Task: estimate the PBEsol+D3(BJ) result for Cs2BeO2 in I4/mmm.
Answer: cell volume V (Z = 2) 227.2 Å³

Task: estimate the revTPSS result for TaW3Cu in P4/nmm.
Answer: cell volume V 152.1 Å³ and number of formula units Z 2